We ran r²SCAN+rVV10 on BiMg2Se3F (P21/c) and found that its volume is 21 Å³/atom. We ran r²SCAN+rVV10 on InTeBr (P21/c) and found that its electric field gradient V_zz at Br is 31.6 ×10²¹ V/m², its EFG asymmetry (Br) is 0.02, its magnitude of e²qQ/h at the Br site is 236 MHz and its maximum bromine nuclear quadrupole resonance (NQR) frequency is 118 MHz.